Simulation summary

HSE06 run on sinoite (Si2ON2), nitrogen 1s core state finished: BE relative to the VBM = 394.96 eV
HSE06 run on ZrP2S6 (P4_2/m), zirconium 3d5/2 core state finished: BE relative to the VBM = 179.29 eV
HSE06 run on ZrS2 (P6_3mc), sulfur 2p3/2 core state finished: BE relative to the VBM = 159.98 eV
HSE06 run on Ag2GaAlO4 (P-3m1), gallium 2p3/2 core state finished: BE relative to the VBM = 1112.53 eV
HSE06 run on BaMg2Sb2 (P-3m1), Sb 3d5/2 core level finished: BE relative to the VBM = 524.10 eV
HSE06 run on SrBi2O6 (P-31m), strontium 3d5/2 core state finished: BE relative to the VBM = 128.89 eV
HSE06 run on Ag2ZnSiO4 (Pc), oxygen 1s core state finished: BE relative to the VBM = 527.70 eV
HSE06 run on cubic AlP, phosphorus 2p3/2 core state finished: BE relative to the VBM = 127.30 eV